DFT results

At the DFT (r2SCAN) level, TiNiRuIr in Pmmm shows a volume of the conventional unit cell of 53.00 Å³ and a number of atoms in the cell of 4.
According to DFT (LDA), Zr2ScAl9 in P-3m1, no. 164 has a volume of the conventional unit cell (Z = 1) of 196.7 Å³ and a volume per atom of 16.39 Å³.
According to DFT (r2SCAN), AgHf4C2S4 in P2/m, no. 10 has a volume of the conventional unit cell (11 atoms) of 192.8 Å³ and a volume per atom of 17.53 Å³.
According to PET-OMAD-S (machine-learned potential), In2Ga2PAs3 in R3m has a volume of the conventional unit cell (hexagonal axes, 24 atoms) of 595.0 Å³.
At the DFT (r2SCAN) level, Y2Ag2Se3S in Cm, no. 8 shows a volume of the conventional unit cell of 406.6 Å³, a number of formula units Z of 2 and a volume per atom of 25.41 Å³.
At the SevenNet-l3i5 (machine-learned potential) level, BaMo2F8 in Immm, no. 71 (remark: not the ground state) shows a volume of the conventional unit cell (Z = 2) of 354.6 Å³ and a volume per atom of 16.12 Å³.
According to r2SCAN+rVV10, ZnIn3SnN5 in P2_1, no. 4 has a volume of the conventional unit cell of 584.0 Å³ and a number of formula units Z of 4.
At the r2SCAN+D4 level, ZrTe3 in P21/m shows a volume of the conventional unit cell of 239.2 Å³ and a number of formula units Z of 2.
According to DFT (r2SCAN), TiAuIn in P6_3/mmc, no. 194 has a volume of the conventional unit cell of 112.9 Å³ and a number of formula units Z of 2.
At the DFT (r2SCAN) level, GaSbO4 in P2_1/c, no. 14 shows a volume of the conventional unit cell (Z = 2) of 130.4 Å³ and a volume per atom of 10.87 Å³.
According to DFT (r2SCAN), YPtAg in P-1, no. 2 has a volume of the conventional unit cell (6 atoms) of 122.7 Å³.
According to DFT-PBEsol, CaPd2Zn2 in Fmmm, no. 69 has a volume of the conventional unit cell (20 atoms) of 364.9 Å³.
At the DFT-PBE level, Ca2ScNbO6 in P4/mmm, no. 123 shows a volume of the conventional unit cell of 131.6 Å³ and a number of formula units Z of 1.
According to DFT-PBE, NbTaGe2 in P4/mmm has a volume of the conventional unit cell of 72.68 Å³ and a number of atoms in the cell of 4.
At the DFT-PBEsol level, CsAgC2 in P4/mmm, no. 123 shows a volume of the conventional unit cell of 118.0 Å³ and a number of formula units Z of 1.
According to mBEEF, La2MnCoSi6 in Amm2, no. 38 has a volume of the conventional unit cell (20 atoms) of 333.2 Å³ and a volume per atom of 16.66 Å³.
At the DFT-PBEsol level, LaTi2SbO6 in Cm, no. 8 shows a volume of the conventional unit cell of 245.3 Å³ and a number of atoms in the cell of 20.
At the r2SCAN+rVV10 level, Ti2Ga3 in P4/m shows a volume of the conventional unit cell of 153.3 Å³ and a number of atoms in the cell of 10.
According to DFT-PBEsol, HfWN2 in P-6m2 has a volume of the conventional unit cell (Z = 1) of 42.95 Å³.
According to DFT (r2SCAN), NiAsP in P21/c has a volume of the conventional unit cell (12 atoms) of 179.6 Å³.
At the DFT-PBEsol level, CaCuPH in P6_3mc, no. 186 shows a volume of the conventional unit cell (Z = 2) of 121.5 Å³ and a volume per atom of 15.19 Å³.
At the DFT-PBE level, Ba2ZnCoP3 in C2/m, no. 12 shows a volume of the conventional unit cell (Z = 4) of 649.0 Å³.
According to MS-B86bl, LuB2C2 in P4/mbm, no. 127 has a volume of the conventional unit cell (10 atoms) of 97.68 Å³ and a volume per atom of 9.768 Å³.
According to PET-OMat-S (machine-learned potential), SnZnSSe in P4/mmm has a volume of the conventional unit cell (4 atoms) of 88.76 Å³.
According to PET-MAD-S 1.6 (machine-learned potential), BePb3S4 in P-43m has a volume of the conventional unit cell (8 atoms) of 229.8 Å³.
At the DFT-PBE level, LuInSi2O7 in C2, no. 5 shows a volume of the conventional unit cell (Z = 2) of 279.6 Å³ and a volume per atom of 12.71 Å³.
According to AM05, BaLaN in P4/nmm, no. 129 has a volume of the conventional unit cell of 185.7 Å³, a number of atoms in the cell of 6 and a volume per atom of 30.96 Å³.
According to LAK, HfTiNb2N4 in P2/m has a volume of the conventional unit cell of 87.50 Å³ and a number of atoms in the cell of 8.
At the DFT-PBE level, CrPS in P2_13, no. 198 shows a volume of the conventional unit cell (Z = 4) of 195.1 Å³.
According to DFT (LDA), NaScTe2 in R-3m, no. 166 has a volume of the conventional unit cell (hexagonal axes, 12 atoms) of 322.7 Å³.
According to DFT (r2SCAN), MgMnPt4Al2 in R-3m has a volume of the conventional unit cell (hexagonal axes) of 353.8 Å³ and a number of formula units Z of 3.
At the r2SCAN-L level, Bi5CN4 in I4/m (remark: doubtful: it relaxed to a cell whose proportions differ from the given one's by over 8%) shows a volume of the conventional unit cell of 362.7 Å³, a number of atoms in the cell of 20 and a volume per atom of 18.13 Å³.